{"formula": "PtCuLa4Ba2O10", "sg": "Cmmm, #65", "xc": "DFT-r2SCAN", "one-dimensional rms displacement of Ba atoms at 0 K [Å]": 0.040, "one-dimensional rms displacement of La atoms at 0 K [Å]": 0.032, "one-dimensional rms displacement of Cu atoms at 0 K [Å]": 0.038, "one-dimensional rms displacement of Pt atoms at 0 K [Å]": 0.028, "one-dimensional rms displacement of O atoms at 0 K [Å]": 0.063}
{"formula": "film of spinel Mg2GeO4(110) on rhombohedral NaLuS2(10-14)", "xc": "r²SCAN+rVV10", "work of separation [J/m^2]": 1.29, "smallest cross-interface atomic separation [Å]": 1.97, "dipole potential step across the interface [eV]": -0.617}
{"formula": "zirconium(IV) sulfide", "sg": "P63mc, #186", "case": "mobile holes (h⁺)", "xc": "r²SCAN with spin–orbit coupling", "remark": "The undoped crystal's own electrons and holes change the coefficient by 10 μV/K or more up to 10¹⁸ per cm³ at 900 K, and the second set's often at heavier doping and lower temperature too. Those values hang on the gap, and on giving electrons and holes the same relaxation time. r2SCAN usually makes a gap too narrow. HSE06 gives these bands a gap of 1.77 eV", "thermoelectric power (TEP) at 600 K with doping of 1e+18 per cubic centimetre [μV/K]": 662, "thermoelectric power (TEP) at 600 K with doping of 1e+19 per cubic centimetre [μV/K]": 464, "thermoelectric power (TEP) at 600 K with doping of 1e+20 per cubic centimetre [μV/K]": 268, "thermoelectric power (TEP) at 600 K with doping of 1e+21 per cubic centimetre [μV/K]": 102}
{"formula": "C12H8O3", "sg": "P-1, #2", "xc": "r²SCAN+rVV10", "shear modulus G [GPa]": 5.6, "Young's modulus E [GPa]": 14.8, "lateral contraction ratio ν": 0.32, "mass per unit volume [g cm⁻³]": 1.56, "bulk modulus under hydrostatic loading [GPa]": 13.1, "universal elastic anisotropy index": 10}
{"formula": "film of fcc Pt(100) on cubic BaZrO3(100)", "xc": "r²SCAN+rVV10", "smallest cross-interface atomic separation [Å]": 2.10, "dipole potential step across the interface [eV]": 1.73}
{"formula": "ZnCo3Ti4", "sg": "Pmmm, #47", "xc": "DFT-r2SCAN", "bare intraband plasma frequency ħω_p [eV]": 2.92, "lowest bare plasma energy over all polarisations [eV]": 2.58, "lowest volume plasmon energy E_p [eV]": 15.54, "solar absorptivity of the opaque material [%]": 47, "T_vis of a 10 nm film [%]": 21, "width of the hyperbolic region [eV]": 0.00}
{"formula": "Fm-3m NaBr(100) on P-3m1 La2O2S(0001)", "xc": "r²SCAN+rVV10", "work of separation [J/m^2]": 0.324, "smallest cross-interface atomic separation [Å]": 2.59, "dipole potential step across the interface [eV]": 0.203}
{"formula": "Sn2HfS5Se", "sg": "Cm, #8", "case": "-4.5% strain applied along the [001] axis", "xc": "optB88-vdW", "calculated energy band gap [eV]": 0.3}